Calculated properties

compound  symmetry  system  theory  remark  result
CrPSeS3  C2/m  -  r²SCAN+rVV10  without LO-TO splitting  highest zone-center phonon 599 cm-1
Ni5PtSe8  F-43m  -  r2SCAN  -  volume 18.1 Å³/atom
SrLa2O4  Fd-3m  point defect V_O  r²SCAN with HSE06 band edges  further charges may be stable  emission width at 300 K (hole capture at charge +1) 0.52 eV
AgAl(SeO3)2  Pna21  -  r2SCAN  -  field gradient Vzz (Ag) -6.52 ×10²¹ V/m²; field gradient's asymmetry (Ag) 0.75; field gradient Vzz (Al) -0.77 ×10²¹ V/m²; field gradient's asymmetry (Al) 0.28; quadrupole coupling size (Al) 2.74 MHz; highest NQR line (Al) 0.810 MHz
aluminum selenite (Al2(SeO3)3)  P63/m  -  r2SCAN  -  hole mass (in the ab plane) 8.1 m_e; hole mass (along c) 19 m_e
I41/a BaWO4(101)/P42/mnm TiO2(101)  -  -  r²SCAN+rVV10 with HSE06 band edges  -  valence offset (film less substrate) -1.01 eV; conduction offset (film less substrate) 1.83 eV
Pt2CuAl  P4/mmm  -  LDA  -  density of states within about 0.4 eV of the Fermi level 0.202 states/eV per atom
Na3Y2MnO6  C2/m  -  r²SCAN+U  -  magnetic moment 0.33 μB/atom
Ge2SeS  P21/m  S 2p core level, reference: 2H-TaS2, in space group 194  r2SCAN  -  binding energy from the valence band top 161.50 eV; binding energy shift 0.69 eV; initial state part of the shift 0.62 eV; screening part of the shift 0.07 eV
α-Y2Si2O7  P-1  +1% uniaxial strain along [001]  B3PW91  -  calculated smallest direct gap 6.986 eV
MgPd4In3  I4/mmm  -  r2SCAN  -  bulk modulus 127 GPa
Cr3Co5  Cmmm  -  r2SCAN  -  states at the Fermi level 0.59 per eV per atom
Fe2Pt5Ni3  P4/mmm  -  r²SCAN+rVV10  -  density of states within about 0.4 eV of the Fermi level 0.900 states/eV per atom; spin polarisation near the Fermi level -61.27 %; largest spin moment on one atom 3.298 μB
Fe7C3  Pnma  -  r²SCANh  -  formation energy 0.32 eV/atom
C10H13ClN4O5S2  P-1  -  HSE06  -  calculated least direct gap 4.31 eV; calculated band gap with spin-orbit coupling 4.30 eV
PtNi3O6  R3  -  MACE-MPA-0 (machine-learned potential)  -  elastic constant C44 65.35 GPa; Poisson's ratio (Hill average) 0.314; longitudinal speed of sound in a polycrystal 5.512 km/s; transverse speed of sound in a polycrystal 2.873 km/s; elastic Debye temperature 440.1 K
Sr2MnMoO6  I4/m  -  r²SCAN+U shifted to the HSE06 gap  -  refractive index at long wavelengths 2.48; electronic permittivity 6.16; refractive index at 589 nm 2.13; birefringence at long wavelengths 0.435; birefringence at 589 nm 0.897; onset of direct absorption at 1 per μm 1.51 eV
Li2Mg2P3O9N  P213  point defect C_O, Wyckoff site 12b, x = -0.01, y = 0.63, z = 0.1, at equilibrium with the host's decomposition phases  r²SCAN with HSE06 band edges  -  formation energy with Fermi level at valence band top (charge +2) 0.10 eV; formation energy with Fermi level at valence band top (charge +1) 2.33 eV; formation energy with Fermi level at valence band top (charge 0) 5.32 eV; formation energy with Fermi level at valence band top (charge -1) 9.67 eV; formation energy with Fermi level at valence band top (charge -2) 14.94 eV; formation energy with Fermi level at valence band top (charge -3) 23.11 eV
K2ScNpS4  P2/m  -  r²SCAN+rVV10  -  electrons per atom (filled shells, S 3p) 4.9; band centre from the valence band top (filled shells, S 3p) -3.68 eV
BaSn3O4  P-62c  (11-20)-oriented surface, half a layer of Sn termination above Sn, half a layer of O, O, half a layer of Sn and BaO, from the bulk band edges  HSE06  -  surface electron affinity 2.85 eV
Ca6As2PI3  C2/m  -  HSE06  -  calculated least direct gap 2.57 eV; calculated band gap with spin-orbit coupling 2.15 eV; calculated least direct gap with spin-orbit coupling 2.56 eV
Ni2IrSn4  R-3m  -  r2SCAN  -  mean interband ε2 from 800 to 2500 nm 27
ZnSnAsP  I212121  (001) surface, ending in half a plane of As over Sn, from the bulk band edges  r2SCAN  -  surface ionization energy 5.14 eV
chalcopyrite copper gallium disulfide  -  (110)-oriented surface  r2SCAN  -  surface ionization energy 5.50 eV
C2H9Cl2NNiO4  P21  -  r²SCAN+U+rVV10  -  electrons per atom (filled shells, N 2p) 3.8; band centre from the valence band top (filled shells, N 2p) -7.70 eV; electrons per atom (filled shells, H 1s) 0.4; band centre from the valence band top (filled shells, H 1s) -6.68 eV; electrons per atom (filled shells, Ni 3d) 8.2; band centre from the valence band top (filled shells, Ni 3d) -2.43 eV
CoNb4Te4  I4/m  -  LDA  -  volume 20.8 Å³/atom
Ra2TcF8  C2/m  -  r2SCAN  -  field gradient Vzz (Ra) 31.7 ×10²¹ V/m²; field gradient's asymmetry (Ra) 0.15; field gradient Vzz (Tc) -6.56 ×10²¹ V/m²; field gradient's asymmetry (Tc) 0.29; quadrupole coupling size (Tc) 20.5 MHz; highest NQR line (Tc) 3.39 MHz
BaAgF6  P-1  -  r2SCAN  -  field gradient Vzz (Ag) -17.9 ×10²¹ V/m²; field gradient's asymmetry (Ag) 0.07; field gradient Vzz (Ba) -7.33 ×10²¹ V/m²; field gradient's asymmetry (Ba) 0.50; quadrupole coupling size (Ba) 41.8 MHz; highest NQR line (Ba) 21.8 MHz
Cs6ZnTl6Ge6  R-3m  (01-18) surface  r2SCAN  -  surface energy 0.16 J/m2
Sm2RhGe2  C2/m  -  PBEsol+DMFT at 600 K with a fixed double counting, paramagnetic  4f levels left out; 4f moments left out  paramagnet's gap by DMFT 0.0 eV; mass enhancement by DMFT 1.03; electronic heat capacity coefficient γ by DMFT, per formula unit 5.9 mJ/(mol K²); instantaneous local moment by DMFT 1.206 μB; lasting local moment by DMFT 0.04 μB
DyFeSi  P4/nmm  -  r2SCAN  -  formation energy -0.56 eV/atom
LaMnFeSi2  I-4m2  -  r2SCAN  -  magnetic moment 0.00 μB/atom